Computed values

Within r2SCAN meta-GGA, ThPt2Cu in P63/mmc, #194 is found to have a unit cell volume of 155.3 Å³, a number of formula units Z of 2 and a volume per atom of 19.41 Å³.
Within HSE06 hybrid DFT, Li3LaAs2 in P-3m1 is found to have a unit cell volume (Z = 1) of 114.5 Å³ and a volume per atom of 19.09 Å³.
Within r2SCAN meta-GGA, Rb2NaAl3F12 in P21/m, #11 is found to have a unit cell volume of 485.6 Å³, a number of atoms in the cell of 36 and a volume per atom of 13.49 Å³.
Within DFT (PBEsol), CoCN2 in P63/mmc, #194 is found to have a unit cell volume of 68.44 Å³, a number of atoms in the cell of 8 and a volume per atom of 8.555 Å³.